At the r²SCAN level, Ti2NiZn (space group No. 99) shows an E above hull of 46 meV/atom, an E_coh of 4.16 eV atom⁻¹, a D(E_F) of 0.65 per eV per atom, a γ_band of 6.08 mJ/(mol K²) and a volumetric mass density of 6.40 g cm⁻³.
At the r²SCAN level, Sc3RhZn (space group Cmcm) shows an E above hull of 63 meV/atom, an E_coh of 4.34 eV atom⁻¹, a D(E_F) of 0.70 per eV per atom, a γ_band of 8.30 mJ/(mol K²) and a volumetric mass density of 5.29 g cm⁻³.
According to PBEsol+DMFT, FeCoNi (space group No. 156) (at the lattice parameters of RuCoNi) has an electronic heat capacity coefficient of 50.55 mJ/(mol K²).
At the r²SCAN+rVV10, harmonic level, Cd2Sn2SbAs3 (space group C2) shows a highest phonon frequency calculated with r2SCAN of 227 cm-1, a r2SCAN vibrational entropy at 298 K of 327.2 J/(mol K), a largest imaginary phonon frequency (r2SCAN, given as negative, 0 if none) of 0 cm-1, an antimony phonon band centre ω_av (r2SCAN) of 124 cm-1 and a ⟨F⟩_Sb (r²SCAN) of 135 N/m.
According to r²SCAN+rVV10, CsTl2Bi (space group No. 59) has an E above hull of 34 meV/atom, an E_coh of 2.28 eV atom⁻¹, a D(E_F) of 0.07 per eV per atom, a γ_band of 0.64 mJ/(mol K²), a volumetric mass density of 7.97 g cm⁻³ and a formation energy E_f calculated with spin–orbit coupling (SOC) of -0.288 eV atom⁻¹.
According to PBEsol+DMFT, Ta2MoGe2Si4 (space group No. 5) (P = 12 GPa) has an electronic heat capacity coefficient of 6.390 mJ/(mol K²).
According to r²SCAN, Sc2NiZn3 (space group No. 166) has an E above hull of 37 meV/atom, an E_coh of 3.26 eV atom⁻¹, a D(E_F) of 0.62 per eV per atom, a γ_band of 8.70 mJ/(mol K²) and a volumetric mass density of 6.09 g cm⁻³.
At the r²SCAN+U level, MgMnTaO6 (space group P42nm) shows an E above hull of 144 meV/atom, a D(E_F) of 0.33 per eV per atom, a γ_band of 6.93 mJ/(mol K²), a volumetric mass density of 6.19 g cm⁻³ and a formation energy E_f calculated with spin–orbit coupling (SOC) of -2.447 eV atom⁻¹.
According to r²SCAN+rVV10, CsNpS3 (space group No. 221) has an E above hull of 76 meV/atom, an E_coh of 4.52 eV atom⁻¹, a D(E_F) of 0.49 per eV per atom, a γ_band of 5.75 mJ/(mol K²), a volumetric mass density of 5.47 g cm⁻³ and a formation energy E_f calculated with spin–orbit coupling (SOC) of -1.549 eV atom⁻¹.
At the PBEsol+DMFT at 600 K with a fixed double counting level, SrNi4CuSi3 (space group Cmcm) (double counting: fixed, bands: pbesol, kelvin: 600) shows a relative DMFT spectral weight of the magnetic ions at the poorer gap edge (taken as 0 for no gap or a gap set by a wide band) of 0.00 % and an electronic heat capacity coefficient by DMFT of 10.8 mJ/(mol K²).
At the r²SCAN level, HfTi2In (space group P4/mmm) shows an E above hull of 14 meV/atom, an E_coh of 4.71 eV atom⁻¹, a D(E_F) of 0.77 per eV per atom, a γ_band of 7.24 mJ/(mol K²), a volumetric mass density of 8.32 g cm⁻³ and a formation energy E_f calculated with spin–orbit coupling (SOC) of -0.181 eV atom⁻¹.
Measurements on NbS2 (P63/mmc) find a Sommerfeld coefficient of 18 mJ/(mol K²) (2H, approximate value) and a density of 4.41 g/cm³ (hexagonal). Measurements on NbS2 (phase not stated) find a cohesive energy of 5.68 eV per atom. According to r²SCAN+rVV10, 2H-niobium(IV) sulfide (NbS2) has an E above hull of 72 meV/atom, an E_coh of 5.46 eV atom⁻¹, a D(E_F) of 0.63 per eV per atom, a γ_band of 4.47 mJ/(mol K²) and a volumetric mass density of 4.09 g cm⁻³.
According to r²SCAN+U, BiCr2TiO8 (space group No. 65) has an E above hull of 112 meV/atom, a D(E_F) of 0.19 per eV per atom, a γ_band of 5.5 mJ/(mol K²), a volumetric mass density of 6.22 g cm⁻³ and a formation energy E_f calculated with spin–orbit coupling (SOC) of -2.043 eV atom⁻¹.
According to PBEsol+DMFT, Zr2VSe6 (space group No. 12) has an electronic heat capacity coefficient of 44.640 mJ/(mol K²).
According to PBEsol+DMFT, TiLiAu (space group I4mm) (on the lattice of TiPdAu) has an electronic heat capacity coefficient of 9.636 mJ/(mol K²).
Experiment gives La2Se3 (I-43d) a heat capacity of 30.013 cal/(mol K) (298 K). According to r²SCAN+rVV10, La2Se3 (space group P21/m) has a C_V at 50 K of 54.0 J/(mol K), a C_V at 100 K of 96.5 J/(mol K), a C_V at 200 K of 116.5 J/(mol K), a C_V at 298 K of 121.0 J/(mol K), a C_V at 600 K of 124.0 J/(mol K) and a C_V at 1000 K of 124.5 J/(mol K).
At the r²SCAN level, CuNi2Se4 (space group No. 227) shows an E above hull of 0.0 meV/atom, an E_coh of 3.67 eV atom⁻¹, a D(E_F) of 0.46 per eV per atom, a γ_band of 7.63 mJ/(mol K²) and a volumetric mass density of 6.45 g cm⁻³.
According to r²SCAN, VWTaRu (space group No. 216) has a wavenumber of the lowest-lying optical phonon at the Brillouin zone centre (negative if imaginary) of 165.8 cm-1, a linear CTE α_avg (300 K) of 6.212 ppm/K, a Grüneisen constant γ at room temperature of 1.847, a C_p(300 K) of 96.64 J/(mol K) and an entropy at 298.15 K of 126.80 J/(mol K).
According to r²SCAN, SrIr2In2 (space group No. 11) has an E above hull of 56 meV/atom, an E_coh of 4.54 eV atom⁻¹, a D(E_F) of 0.49 per eV per atom, a γ_band of 5.75 mJ/(mol K²), a volumetric mass density of 10.23 g cm⁻³ and a formation energy E_f calculated with spin–orbit coupling (SOC) of -0.354 eV atom⁻¹.
According to r²SCAN, ordered In0.25Ga0.5Al0.25 (space group No. 47) has an E above hull of 79 meV/atom, an E_coh of 2.84 eV atom⁻¹, a D(E_F) of 0.38 per eV per atom, a γ_band of 0.91 mJ/(mol K²) and a volumetric mass density of 5.91 g cm⁻³.
At the r²SCAN level, TiCr2Ni9 (space group P4/mmm) shows an E above hull of 25 meV/atom, an E_coh of 4.59 eV atom⁻¹, a D(E_F) of 0.78 per eV per atom, a γ_band of 22.0 mJ/(mol K²) and a volumetric mass density of 8.45 g cm⁻³.
At the r²SCAN+rVV10 level, glassy Zr–La–Y–O (17.2 at.% Zr, 10.2 at.% La, 9.1 at.% Y and 63.4 at.% O) (remark: a learned potential made the glass) shows a vibrational contribution to the entropy at room temperature of 2.59 k_B per atom and a zero-point energy (ZPE) of 60.6 meV/atom.
According to PBEsol+DMFT, Ti2RuFe2IrZnGa (space group No. 24) has an electronic heat capacity coefficient of 40.656 mJ/(mol K²).
According to r²SCAN, Y4Au3Zn (space group No. 25) has an E above hull of 15 meV/atom, an E_coh of 4.33 eV atom⁻¹, a D(E_F) of 0.84 per eV per atom, a γ_band of 15.84 mJ/(mol K²), a volumetric mass density of 8.86 g cm⁻³ and a formation energy E_f calculated with spin–orbit coupling (SOC) of -0.837 eV atom⁻¹.
At the PBEsol+DMFT level, Ba2ZrNbO6 (space group No. 225) (P = 4 GPa) shows an electronic heat capacity coefficient of 8.50 mJ/(mol K²).
According to r²SCAN, B2 ScCu has a C_V at 50 K of 17.4 J/(mol K), a C_V at 100 K of 34.6 J/(mol K), a C_V at 200 K of 45.0 J/(mol K), a C_V at 298 K of 47.6 J/(mol K), a C_V at 600 K of 49.2 J/(mol K) and a C_V at 1000 K of 49.6 J/(mol K).
According to r²SCAN, Ge2ON2 (space group No. 44) has a C_V at 50 K of 9.5 J/(mol K), a C_V at 100 K of 31.5 J/(mol K), a C_V at 200 K of 63.5 J/(mol K), a C_V at 298 K of 83.0 J/(mol K), a C_V at 600 K of 110.0 J/(mol K) and a C_V at 1000 K of 119.0 J/(mol K).
At the r²SCAN level, LaRhIrGa2 (space group No. 129) shows an E above hull of 0.0 meV/atom, an E_coh of 5.30 eV atom⁻¹, a D(E_F) of 0.44 per eV per atom, a γ_band of 5.25 mJ/(mol K²), a volumetric mass density of 10.09 g cm⁻³ and a formation energy E_f calculated with spin–orbit coupling (SOC) of -0.857 eV atom⁻¹.
At the r²SCAN level, Nb8V2Mo (space group No. 12) shows an E above hull of 45 meV/atom, an E_coh of 6.04 eV atom⁻¹, a D(E_F) of 1.06 per eV per atom, a γ_band of 27.4 mJ/(mol K²) and a volumetric mass density of 8.31 g cm⁻³.
At the r²SCAN level, ordered Ba0.75Sr0.25Al2 (space group No. 160) shows an E above hull of 55 meV/atom, an E_coh of 3.30 eV atom⁻¹, a D(E_F) of 0.49 per eV per atom, a γ_band of 3.48 mJ/(mol K²) and a volumetric mass density of 3.94 g cm⁻³.
At the r²SCAN level, Sr3P6O6N8 (space group P-3) shows a S_vib(50 K) of 28 J/(mol K), a S_vib(100 K) of 92 J/(mol K), a S_vib(200 K) of 230 J/(mol K), a S_vib(298 K) of 352 J/(mol K), a S_vib(600 K) of 649 J/(mol K) and a S_vib(1000 K) of 911 J/(mol K).
According to PBEsol+DMFT, LaMoAl4 (space group No. 51) (at the lattice parameters of LaFeAl4) has an electronic heat capacity coefficient of 13.482 mJ/(mol K²).